[PBEsol+D3(BJ)] rhombohedral NaAsF₆ in R3̄: unit cell volume (hexagonal axes) = 316.3 Å³, number of atoms in the cell = 24
[PBEsol] monoclinic Ba₂Ir₃Pt in C2/m: unit cell volume = 479.3 Å³, number of formula units Z = 4
[SG4] tetragonal TaNbAu in P4/nmm: unit cell volume (Z = 2) = 103.9 Å³
[PET-OMat-S (machine-learned potential)] tetragonal Sn₄HgSe₅ in I4/m: unit cell volume (Z = 2) = 545.0 Å³, volume per atom = 27.25 Å³
[r2SCAN+U+rVV10] Rb2MgVBr6 in R-3m: unit cell volume (hexagonal axes, Z = 6) = 1795 Å³
[r2SCAN+rVV10] orthorhombic MoO₂Cl₂ in Cmc2₁: unit cell volume (20 atoms) = 407.6 Å³
[LDA] cubic Mg₃ZnSe₄ in P4̄3m: unit cell volume = 194.6 Å³, number of formula units Z = 1, volume per atom = 24.33 Å³
[r2SCAN] bcc Ta: unit cell volume (2 atoms) = 36.19 Å³
[r2SCAN] KPt3AlO8 in Cm: unit cell volume (Z = 2) = 303.9 Å³
[PBE] orthorhombic Hf₂TaNb₂N₅ in Imm2: unit cell volume (20 atoms) = 223.1 Å³
[PET-OMat-S (machine-learned potential)] LiCu2Ni in P4/mmm: unit cell volume = 45.68 Å³, number of atoms in the cell = 4
[r2SCAN+D3] orthorhombic Ba₅In₄Te₄S₇ in Imm2: unit cell volume = 1266 Å³, number of formula units Z = 2
[PBEsol] monoclinic Li₃PSSe₃ in Cm: unit cell volume (16 atoms) = 344.7 Å³, volume per atom = 21.54 Å³
[r2SCAN] tetragonal ZrVNbSb in I4/mmm: unit cell volume (16 atoms) = 300.8 Å³
[r2SCAN] hexagonal CaRh₃GaSn in P6̄m2: unit cell volume = 111.0 Å³, number of atoms in the cell = 6, volume per atom = 18.50 Å³
[r2SCAN+U] monoclinic Tl₂PuBr₆ in P2₁/c: unit cell volume (18 atoms) = 654.5 Å³
[r2SCAN+rVV10] rhombohedral Ag₂CdGeCl₆ in R3: unit cell volume (hexagonal axes) = 713.4 Å³, number of atoms in the cell = 30, volume per atom = 23.78 Å³
[LDA] hexagonal MgAuAs in P6₃/mmc: unit cell volume (6 atoms) = 114.5 Å³
[PBEsol] Y2RhGa3 in Cm: unit cell volume = 229.7 Å³, number of formula units Z = 2
[r2SCAN] AgF in P63/mmc: unit cell volume = 56.68 Å³, number of atoms in the cell = 4, volume per atom = 14.17 Å³
[PBEsol+U] AuTaO3 in R-3c: unit cell volume (hexagonal axes, 30 atoms) = 360.8 Å³, volume per atom = 12.03 Å³
[r2SCAN+rVV10] monoclinic Cu₂HgSiTe₂S₂ in C2: unit cell volume (Z = 2) = 367.5 Å³
[PET-MAD-S 1.6+D3(BJ) (machine-learned potential)] SrZnNCl in Cm: unit cell volume = 141.8 Å³, number of formula units Z = 2
[r2SCAN] orthorhombic Ca₂RhO₄ in Cmce: unit cell volume (28 atoms) = 346.1 Å³
[r2SCAN] monoclinic Ba₃Ga₄O₉ in C2: unit cell volume = 562.6 Å³, number of formula units Z = 2
[HSE06] orthorhombic Mg₃HfTa₆O₂₀ in Cmm2: unit cell volume = 690.6 Å³, number of formula units Z = 2, volume per atom = 11.51 Å³
[r2SCAN] trigonal GeWN₂S in P3m1: unit cell volume = 69.30 Å³, number of formula units Z = 1
[r2SCAN] orthorhombic PuRu₂SiC in Cmcm: unit cell volume (Z = 4) = 303.6 Å³
[PBEsol] Pt3Ge in I4/mcm: unit cell volume (Z = 4) = 240.4 Å³, volume per atom = 15.03 Å³
[PBEsol] orthorhombic TiVGe₄ in F222: unit cell volume = 356.4 Å³, number of formula units Z = 4, volume per atom = 14.85 Å³
[vdW-DF3-opt1] tetragonal Sc₃Ir₂Zn in P4/mmm: unit cell volume (Z = 1) = 100.7 Å³
[r2SCAN] tetragonal Zr₄NiCo in I422: unit cell volume (12 atoms) = 218.7 Å³